Computed values

MnGe2Se4 (R-3m, No. 166) | r²SCAN+rVV10 | mean on site force constant (Mn) 114 N/m | mean on site force constant (Ge) 94 N/m | mean on site force constant (Se) 92 N/m
ThSe2 (Pnma) | r²SCAN+rVV10 | mean on site force constant (Th) 138 N/m | mean on site force constant (Se) 103 N/m
CaMg2MnSe4 (I4/mmm, No. 139) | r²SCAN | mean on site force constant (Ca) 106 N/m | mean on site force constant (Mg) 46 N/m | mean on site force constant (Mn) 56 N/m | mean on site force constant (Se) 87 N/m
NiO2 (P6_3mc, No. 186) | r²SCAN+U+rVV10 | mean on site force constant (Ni) 611 N/m | mean on site force constant (O) 285 N/m